Calculated properties

We ran DFT-r2SCAN on KAu2Bi (P63/mmc) and found that its unit cell volume (8 atoms) is 245.4 Å³.
When Zr3Ru3As4 (I-43d, #220) is calculated with DFT-r2SCAN, the conventional cell volume (40 atoms) is 748.0 Å³.
We ran DFT-r2SCAN on Sr6Fe(CN2)2N3 (P2_12_12, #18) and found that its unit cell volume (Z = 2) is 561.9 Å³ and its volume per atom is 17.56 Å³.
We ran SevenNet-l3i5 (machine-learned potential) on YNi2 (Fd-3m) and found that its unit cell volume is 370.4 Å³ and its number of atoms in the cell is 24.
When WO3 (tungsten trioxide) (P-3c1, #165) is calculated with DFT-HSE06, the unit cell volume (48 atoms) is 682.1 Å³.
When Lu2Mn3NiSn4 (C222) is calculated with DFT-PBEsol, the volume of the unit cell is 386.1 Å³ and the number of formula units Z is 2.
We ran r2SCAN+rVV10 on defect chalcopyrite zinc indium selenide and found that its unit-cell volume is 375.8 Å³ and its number of formula units Z is 2.
When Fe2CoNi (P4/mmm, #123) is calculated with DFT-r2SCAN, the cell volume V is 45.80 Å³, the number of formula units Z is 1 and the volume per atom is 11.45 Å³.
When Cd2MgZnTe4 (I-4, #82) is calculated with DFT-PBE, the conventional cell volume is 543.9 Å³ and the number of formula units Z is 2.
We ran DFT-r2SCAN on SrCa2Co3N3 (P4_2/mmc, #131) and found that its volume of the conventional unit cell (Z = 2) is 279.5 Å³.
When SnMoTe4 (P-6m2) is calculated with rev-vdW-DF2, the volume of the conventional unit cell is 167.9 Å³ and the number of atoms in the cell is 6.
We ran DFT (LDA) on InGeSbTe4 (I-4m2, #119) and found that its unit cell volume (14 atoms) is 417.4 Å³ and its volume per atom is 29.81 Å³.
When Au2CuSbSe4 (I-42m) is calculated with r2SCAN+D4, the volume of the conventional unit cell (Z = 2) is 402.3 Å³.
We ran DFT-PBE on CrOsB8 (P21212) and found that its unit cell volume is 157.8 Å³ and its number of atoms in the cell is 20.
When ScZr6N8 (Fm-3m) is calculated with DFT-r2SCAN, the unit cell volume is 748.2 Å³ and the number of atoms in the cell is 60.
We ran DFT-r2SCAN on AgNi2AlO4 (I-42m, #121) and found that its volume of the conventional unit cell is 186.0 Å³ and its number of formula units Z is 2.